Computed values

Task: estimate the r²SCAN result for MgAl2GeO6 in R3 (on the lattice of MgAl2SnO6).
Answer: lowest optical-branch frequency at the BZ center (negative for an imaginary mode) 217.0 cm^-1, mean high-frequency relative permittivity 3.362, n_avg (long-wavelength limit, mean over directions) 1.834 and extraordinary minus ordinary refractive index -0.034

Task: estimate the r²SCAN result for the (100) surface of Sc3P in Pnma (ending in Sc over P).
Answer: perpendicular relaxation of the outermost scandium atoms away from the slab's central plane -0.18 Å